Computed values

| formula | space group | system | functional | remark | result |
|---|---|---|---|---|---|
| C10H10N2O3 | P21, #4 | - | r2SCAN+rVV10 | - | volume 9 Å³/atom |
| CsAgBi2O4 | C2/m, #12 | - | r²SCAN | - | r2SCAN gap without the coupling 2.25 eV |
| A-type neodymium(III) oxide | - | - | r2SCAN shifted to the HSE06 gap | 4f levels left out | onset of direct absorption at 1 per μm 5.90 eV; calculated onset above band gap 0.64 eV; onset of direct absorption at 10 per μm 6.05 eV; direct absorption at 589 nm 0.00 per μm; efficiency of an ideal solar cell 0.5 μm thick by direct absorption 0.0 % |
| TiCr5Ga2 | P-4m2 | at 600 K | r²SCAN | - | median free path (heat carriers) 10 nm; median speed (heat carriers) 2.7 km/s; median lifetime (heat carriers) 4.0 ps |
| NaLuTe2 | P63/mmc, #194 | - | r²SCAN | - | lattice constant a 4.328 Å; lattice constant c 15.42 Å; density 6.018 g/cm³; mean distance to the nearest neighbour 3.097 Å |
| CsAgO | I4/mmm, #139 | V_Ag | r2SCAN+rVV10 with HSE06 band edges | - | transition level above valence band (0/-1) 1.16 eV; transition level below conduction band (0/-1) 1.58 eV |
| MgSi | P21/m, #11 | - | r²SCAN | - | nearest neighbours (Si–Si) 2.36 Å; nearest neighbours (Mg–Si) 2.69 Å |
| HgIn4As4Se | R3m, #160 | temperature: 600 K | r2SCAN+rVV10 | - | median free path (heat carriers) 9.0 nm; median speed (heat carriers) 1.6 km/s; median lifetime (heat carriers) 5.9 ps |